First-principles data

When Pr₃SbSe₃ (space group R3c) is calculated with DFT (r2SCAN) (remark: 4f moments left out), the total magnetic moment per formula unit is 0.00 Bohr magnetons. When Mn₂BaN₂ (space group P2₁/m) is calculated with DFT (r2SCAN), the total magnetic moment per formula unit is 0.00 Bohr magnetons. We ran DFT (r2SCAN) on RhThH₅ (space group P2₁) and found that its total magnetic moment per formula unit is 0.00 Bohr magnetons. When NbYCa₂O₆ (space group P2₁/c) is calculated with DFT (r2SCAN), the total magnetic moment per formula unit is 0.00 Bohr magnetons. When cubic perovskite BeKF₃ is calculated with DFT (r2SCAN), the total magnetic moment per formula unit is 0.00 Bohr magnetons. When Fe₂AsBr (space group P6̄m2) is calculated with rev-vdW-DF2 (remark: another spin order may be lower), the total magnetic moment per formula unit is 3.64 Bohr magnetons. When CeAsO₄ (space group I4₁/a) is calculated with DFT-PBEsol (remark: another spin order may be lower), the total magnetic moment per formula unit is 1.00 Bohr magnetons. We ran r2SCAN+rVV10 on AgYbSb (space group Pnma) and found that its total magnetic moment per formula unit is 0.00 Bohr magnetons. When Cr₂GdGe₂ (space group I4/mmm) is calculated with DFT-PBEsol (remark: doubtful), the total magnetic moment per formula unit is 8.37 Bohr magnetons. We ran r2SCAN+rVV10 on Cd2Zn2TlAs3 (space group P63/mmc) and found that its total magnetic moment per formula unit is 0.00 Bohr magnetons. When Si₃C (space group P4̄m2) is calculated with DFT (r2SCAN), the total magnetic moment per formula unit is 0.00 Bohr magnetons. We ran DFT (r2SCAN) on GaAgAu₂ (space group P1) and found that its total magnetic moment per formula unit is 0.00 Bohr magnetons. When Al₂MnLu (space group Cmcm) is calculated with DFT (r2SCAN), the total magnetic moment per formula unit is 3.09 Bohr magnetons. When CaSr₆Ba₂ (space group C2/m) is calculated with DFT (r2SCAN), the total magnetic moment per formula unit is 0.54 Bohr magnetons. We ran r2SCAN+rVV10 on TaTlSI₄ (space group C2) and found that its total magnetic moment per formula unit is 0.00 Bohr magnetons. We ran DFT (r2SCAN) on Na₉NS₃ (space group Pm3̄m) and found that its total magnetic moment per formula unit is 0.00 Bohr magnetons. When OsC₂O₂IBr (space group Cc) is calculated with r2SCAN+rVV10, the total magnetic moment per formula unit is 0.00 Bohr magnetons. When MnRbBO₃ (space group P2₁3) is calculated with PBE+U, the total magnetic moment per formula unit is 0.00 Bohr magnetons. When CoRu₄Mo (space group P6̄m2) is calculated with r2SCAN+rVV10 (remark: another spin order may be lower), the total magnetic moment per formula unit is 1.81 Bohr magnetons. When MnCuGdGe₂ (space group I4̄m2) is calculated with HISS (remark: another spin order may be lower), the total magnetic moment per formula unit is 11.26 Bohr magnetons. When AlGa₄Mg₂ (space group I4/mmm) is calculated with DFT (r2SCAN), the total magnetic moment per formula unit is 0.00 Bohr magnetons. When Zr5TiCo6 (space group C2/m) is calculated with DFT (r2SCAN), the total magnetic moment per formula unit is 0.00 Bohr magnetons. When MgVHg6 (space group P-6m2) is calculated with DFT-PBEsol (remark: another spin order may be lower), the total magnetic moment per formula unit is 3.13 Bohr magnetons. When FeTe₂ (space group P3̄m1) is calculated with DFT-PBE (remark: not the ground state), the total magnetic moment per formula unit is 1.35 Bohr magnetons. We ran DFT (r2SCAN) on Ga₆Rh₇Hf₄ (space group Im3̄m) and found that its total magnetic moment per formula unit is 0.00 Bohr magnetons. When CuBr (space group Pnma) is calculated with HSE06+D3, the total magnetic moment per formula unit is 0.00 Bohr magnetons. We ran DFT (r2SCAN) on Ti₃B₂ (space group P4/mbm) and found that its total magnetic moment per formula unit is 0.00 Bohr magnetons. We ran DFT (r2SCAN) on ThGeSiN4 (space group I-4) and found that its total magnetic moment per formula unit is 0.00 Bohr magnetons. We ran r2SCAN+U on Cu₂SiO₄ (space group P4/nmm) and found that its total magnetic moment per formula unit is 0.00 Bohr magnetons. We ran DFT (r2SCAN) on Cu3CrSe4 (space group P-43m) and found that its total magnetic moment per formula unit is 1.00 Bohr magnetons. When Li₂Ge₂Se₅ (space group C2) is calculated with DFT (r2SCAN), the total magnetic moment per formula unit is 0.00 Bohr magnetons. We ran DFT (r2SCAN) on OsGd₂LiO₆ (space group P2₁/c) and found that its total magnetic moment per formula unit is 0.00 Bohr magnetons.